Calculated properties

Formula  Symmetry  Method  Result
K4SnTe4  P-43m  DFT (PBEsol)  conventional cell volume 363.5 Å³; number of formula units Z 1
CoCuAl5  Cm  DFT (PBEsol)  conventional cell volume 198.0 Å³; number of formula units Z 2; volume per atom 14.14 Å³